DFT results

Formula & Symmetry & Case & Functional & ⟨δ⟩ relative to InSb [mm/s] \\
\hline
BaSbAs & Amm2 & 121Sb Mössbauer spectrum & r²SCAN+rVV10 & -1.38 \\
monoclinic Ca$_2$MgSb$_2$ & No. 14 & 121Sb Mössbauer spectrum & r²SCAN+rVV10 & 1.46 \\
trigonal Sb$_4$SiTe$_7$ & No. 164 & 121Sb Mössbauer spectrum & r²SCAN+rVV10 & -5.99 \\
orthorhombic Ag$_{11}$Sb$_3$ & No. 38 & 121Sb Mössbauer spectrum & r2SCAN & -1.30 \\
orthorhombic SrRhSb$_2$ & No. 63 & 121Sb Mössbauer spectrum & r²SCAN+rVV10 & 0.27 \\
Cs2Cu2Sb2Se5 & P-1 & 121Sb Mössbauer spectrum & r²SCAN+rVV10 & -3.72 \\
BaSrCdSb2 & Cmc21 & 121Sb Mössbauer spectrum & r²SCAN+rVV10 & 0.92 \\
triclinic SbClF$_8$ & No. 2 & 121Sb Mössbauer spectrum & r²SCAN+rVV10 & 9.81 \\